Formula & Symmetry & Theory & Remark & Result \\
\hline
Ta$_6$MoW$_4$Ni & Imm2 & PBEsol & - & conventional cell volume (Z = 2) 387.6 Å³ \\
Sr$_2$CoPO$_6$ & Fm-3m & MS-B86bl & - & conventional cell volume 437.2 Å³; number of atoms in the cell 40 \\
B$_2$AsSb & P-4m2 & LDA & - & conventional cell volume 60.96 Å³; number of formula units Z 1; volume per atom 15.24 Å³ \\
YScAuIn & F-43m & r2SCAN & - & conventional cell volume 367.8 Å³; number of formula units Z 4 \\
Cs$_2$SrBeI$_6$ & Cmc2$_1$ & r2SCAN & - & conventional cell volume 1988 Å³; number of atoms in the cell 40; volume per atom 49.69 Å³ \\
V$_6$O$_7$F$_5$ & P1 & r²SCAN+U & - & conventional cell volume 193.5 Å³; number of atoms in the cell 18 \\
Zr$_6$RuSe$_2$ & P-62m & HSE12s & - & conventional cell volume 177.0 Å³; number of atoms in the cell 9 \\
MgZrFe4 & F-43m & r2SCAN & - & conventional cell volume (24 atoms) 346.8 Å³ \\
Ag$_2$ZnGeTe$_2$Se$_2$ & P1 & PET-MAD-S 1.6 (machine-learned potential) & - & conventional cell volume 220.8 Å³; number of atoms in the cell 8; volume per atom 27.60 Å³ \\
SnPbSTe & R3m & PBE & - & conventional cell volume (hexagonal axes, 12 atoms) 365.2 Å³; volume per atom 30.43 Å³ \\
ordered Au$_2$Sn$_{0.5}$Si$_{0.5}$S$_3$ & Cm & SevenNet-0+D3(BJ) (machine-learned potential) & - & conventional cell volume 536.2 Å³; number of atoms in the cell 24 \\
MgPb3Se2Te2 & R3m & PBEsol & - & conventional cell volume (hexagonal axes) 693.2 Å³; number of atoms in the cell 24 \\
mercuric sulfate & Pmn2$_1$ & RPBE & it relaxed far from the starting structure & conventional cell volume 219.5 Å³; number of atoms in the cell 12; volume per atom 18.29 Å³ \\
nickel monosilicide & P6$_3$/mmc & LDA & - & conventional cell volume (4 atoms) 58.88 Å³ \\
Co$_4$AgPdSn$_2$ & R3m & PET-OMat-S (machine-learned potential) & - & conventional cell volume (hexagonal axes) 358.9 Å³; number of formula units Z 3; volume per atom 14.95 Å³ \\
FrInS$_2$ & C2/c & HSE06 & doubtful: it relaxed to a cell whose proportions differ from the given one's by over 8% & conventional cell volume 603.0 Å³; number of atoms in the cell 16 \\
CeRhSi & Pnma & r2SCAN & - & conventional cell volume (Z = 4) 221.5 Å³; volume per atom 18.46 Å³ \\
palladium & Fm-3m & EAM (force field) & - & conventional cell volume (4 atoms) 58.86 Å³; volume per atom 14.72 Å³ \\
KAuAl$_2$Te$_3$Se & I4$_1$/acd & r2SCAN & - & conventional cell volume 4219 Å³; number of formula units Z 16; volume per atom 32.96 Å³ \\
sodium tetrathiotantalate & I-43m & revTPSS & - & conventional cell volume (16 atoms) 364.0 Å³; volume per atom 22.75 Å³ \\
LiNiF$_6$ & R-3 & r²SCAN+U+rVV10 & - & conventional cell volume (hexagonal axes, Z = 3) 241.9 Å³; volume per atom 10.08 Å³ \\
Ni2TiIrO6 & R3 & r2SCAN & - & conventional cell volume (hexagonal axes, Z = 3) 301.5 Å³ \\
In$_5$GaN$_6$ & P3m1 & r2SCAN & - & conventional cell volume (12 atoms) 178.7 Å³; volume per atom 14.89 Å³ \\
KCuZrS3 & Cmcm & HSE06 & - & conventional cell volume (24 atoms) 522.7 Å³ \\
beta-diniobium nitride & - & N12 & - & conventional cell volume (Z = 3) 118.2 Å³ \\
Al$_4$P$_3$As & Amm2 & MACE-MPA-0 (machine-learned potential) & - & conventional cell volume 340.3 Å³; number of formula units Z 2; volume per atom 21.27 Å³ \\
rhenium tribromide & R-3m & r²SCAN+rVV10 & - & conventional cell volume (hexagonal axes, 72 atoms) 2148 Å³ \\
Co10AgPd3 & Pm & MACE-MPA-0 (machine-learned potential) & - & conventional cell volume 176.1 Å³; number of formula units Z 1 \\
Sc$_4$TiO$_4$ & I4/m & PBEsol & - & conventional cell volume (18 atoms) 209.4 Å³ \\
Er2SiO4Se & Pbcm & r2SCAN & - & conventional cell volume 435.8 Å³; number of atoms in the cell 32; volume per atom 13.62 Å³ \\
ordered Sc$_{0.5}$In$_{0.5}$N & P4/mmm & PBE & - & conventional cell volume 49.90 Å³; number of atoms in the cell 4 \\
YSF & R-3m & PBE & - & conventional cell volume (hexagonal axes) 356.0 Å³; number of formula units Z 6 \\